Task: estimate the r²SCAN result for orthorhombic Nb$_{3}$As$_{2}$P in Imm2.
Answer: conventional cell volume 408.9 Å³ and number of formula units Z 4

Q: What does PET-MAD-S 1.6 (machine-learned potential) give for tetragonal Zr$_{2}$TiAg in P4/mmm (remark: doubtful: it relaxed to a cell whose proportions differ from the given one's by over 8%)?
A: The conventional cell volume (4 atoms) is 81.45 Å³ and the volume per atom is 20.36 Å³.

Task: estimate the rev-vdW-DF2 result for TiSn2TaSe3S5 in Pm.
Answer: conventional cell volume 276.3 Å³, number of formula units Z 1 and volume per atom 23.03 Å³

Task: estimate the r²SCAN result for cubic VFe$_{2}$Zn in Fm-3m.
Answer: conventional cell volume 202.7 Å³ and number of formula units Z 4

Q: What does r²SCAN give for GaAl3AsSb3 in R3m?
A: The conventional cell volume (hexagonal axes) is 662.8 Å³ and the number of atoms in the cell is 24.

Task: estimate the r²SCAN result for cubic AgGaCr$_{4}$S$_{8}$ in F-43m.
Answer: conventional cell volume (Z = 4) 1030 Å³ and volume per atom 18.39 Å³

Task: estimate the SevenNet-0 (machine-learned potential) result for tetragonal KLaSn$_{2}$O$_{6}$ in P4/mmm.
Answer: conventional cell volume 138.5 Å³ and number of atoms in the cell 10

Q: What does MACE-MPA-0 (machine-learned potential) give for SnS2 in Fd-3m?
A: The conventional cell volume is 1145 Å³ and the number of atoms in the cell is 48.

Q: What does GGA-PBE give for tetragonal VCo in P4/mmm?
A: The conventional cell volume (Z = 1) is 23.42 Å³.

Q: What does PET-OMat-S (machine-learned potential) give for HfCrN2 in P4/mmm?
A: The conventional cell volume is 42.37 Å³ and the number of atoms in the cell is 4.

Task: estimate the optPBE-vdW result for hexagonal CaCu in P6$_{3}$/mmc.
Answer: conventional cell volume (Z = 4) 214.6 Å³

Task: estimate the r²SCAN+rVV10 result for monoclinic Hg$_{3}$Se$_{2}$S in Cc.
Answer: conventional cell volume 667.4 Å³ and number of atoms in the cell 24